Computed values

When orthorhombic barium iron sulfide (Ba5Fe4S11) (Pmn2_1, No. 31) is calculated with r2SCAN+rVV10, the energy above hull is 0.0 meV/atom, the cohesive energy is 4.80 eV/atom and the density is 4.08 g/cm³.

We ran r2SCAN+rVV10 on orthorhombic Ag3NbTe2Se2 (Cmm2, No. 35) and found that its energy above hull is 75 meV/atom, its cohesive energy is 3.68 eV/atom, its density is 5.71 g/cm³ and its formation energy with spin-orbit coupling is -0.345 eV/atom.